DFT results

formula, space group, system, functional, remark, result
Zn4V2O9, P21, "Cl on O's site, site 2a at 0.01 0.18 0.08", r2SCAN with HSE06 band edges, further charges may be stable, unpaired electrons (charge +1) 0.00; unpaired electrons (charge 0) 1
tungstenite (WS2), P63/mmc, Zr_W center, r2SCAN+rVV10 with HSE06 band edges, further charges may be stable, unpaired electrons (charge 0) 0.00; unpaired electrons (charge -1) 1; unpaired electrons (charge -2) 0.00
Cu2CdSnS4, Pmn21, "F on S's site, site 2a at 0 0.32 0.9", r2SCAN with HSE06 band edges, -, unpaired electrons (charge +1) 0.00; unpaired electrons (charge 0) 1; unpaired electrons (charge -1) 0.00
Sr2TeF2, I4/mmm, La on Sr's site, r2SCAN with HSE06 band edges, -, unpaired electrons (charge +1) 0.00; unpaired electrons (charge 0) 1
Cd2SeS, P-4m2, N_S center, r2SCAN+rVV10 with HSE06 band edges, -, unpaired electrons (charge +2) 1; unpaired electrons (charge +1) 0.00; unpaired electrons (charge 0) 1; unpaired electrons (charge -1) 0.00
Cd4TeSe3, P-43m, N on Se's site, r2SCAN+rVV10 with HSE06 band edges, further charges may be stable, unpaired electrons (charge 0) 1; unpaired electrons (charge -1) 0.00
PdSeO3, P21/m, Cu_i center, r2SCAN+rVV10 with HSE06 band edges, further charges may be stable, unpaired electrons (charge +1) 0.00; unpaired electrons (charge 0) 1
BaHfSi3O9, P-6c2, La on Ba's site, r2SCAN with HSE06 band edges, -, unpaired electrons (charge +1) 0.00; unpaired electrons (charge 0) 1
RbHSO4, Pc, "F_O center, position 2a, x/a = 0.84, y/b = 0.49, z/c = 0.94", r2SCAN with HSE06 band edges, -, unpaired electrons (charge +1) 0.00; unpaired electrons (charge 0) 1; unpaired electrons (charge -1) 0.00
LaBi3Te6, P21/m, Bi_i center, r2SCAN+rVV10 with HSE06 band edges, -, unpaired electrons (charge +3) 0.00; unpaired electrons (charge +2) 1; unpaired electrons (charge +1) 0.00
Al2CS, P-4m2, Fe_Al center, r2SCAN with HSE06 band edges, -, unpaired electrons (charge +2) 3; unpaired electrons (charge 0) 5
Ag2Ga2Te3Se, C2, Ag_Ga center, r2SCAN+rVV10 with HSE06 band edges, -, unpaired electrons (charge -1) 1; unpaired electrons (charge -2) 0.00
Cu6SnWSe8, F-43m, Nb_W center, r2SCAN with HSE06 band edges, -, unpaired electrons (charge 0) 1; unpaired electrons (charge -1) 0.00
Sc3In3ZrSe8, R-3m, Sc_In center, r2SCAN+rVV10 with HSE06 band edges, further charges may be stable, unpaired electrons (charge +1) 1
LiMg4Os2H13, P63/mmc, Li_i center, r2SCAN with HSE06 band edges, further charges may be stable, unpaired electrons (charge +1) 0.00; unpaired electrons (charge 0) 1
Mg2Si2AsP3, C2, "O on P's site, site 2b at 0 0.72 0.5", r2SCAN with HSE06 band edges, -, unpaired electrons (charge +1) 0.00; unpaired electrons (charge 0) 1; unpaired electrons (charge -1) 0.00
keutschite (AgCu2AsS4), -, Cu_As center, r2SCAN with HSE06 band edges, -, unpaired electrons (charge 0) 0.00; unpaired electrons (charge -1) 1
Lu2WO6, P2/c, "Cl_O center, at (x, y, z) = (0.35, 0.03, 0.07), Wyckoff 4g", r2SCAN with HSE06 band edges, further charges may be stable, unpaired electrons (charge +1) 0.00; unpaired electrons (charge 0) 1
enargite (Cu3AsS4), -, "Mn_Cu center, 4b (0.25, 0.33, 0.5)", r2SCAN with HSE06 band edges, further charges may be stable, unpaired electrons (charge 0) 2
Li2TaNbO6, R3, V_Nb center, r2SCAN with HSE06 band edges, further charges may be stable, unpaired electrons (charge +3) 2; unpaired electrons (charge 0) 1; unpaired electrons (charge -5) 0.00
BaTe2, I4/mcm, N_Te center, r2SCAN+rVV10 with HSE06 band edges, -, unpaired electrons (charge 0) 1; unpaired electrons (charge -1) 0.00
Ba2InNbO6, Fm-3m, Ba vacancy, r2SCAN with HSE06 band edges, further charges may be stable, unpaired electrons (charge +2) 0.00; unpaired electrons (charge -1) 1; unpaired electrons (charge -2) 0.00
FeSe2, Pa-3, F on Se's site, r2SCAN with HSE06 band edges, -, unpaired electrons (charge +1) 0.00; unpaired electrons (charge 0) 1
WO(P2O7), C2/m, "V_O center, 8j, frac. coords. 0.11 0.26 0.11", r2SCAN+rVV10 with HSE06 band edges, further charges may be stable, unpaired electrons (charge +2) 0.00; unpaired electrons (charge +1) 1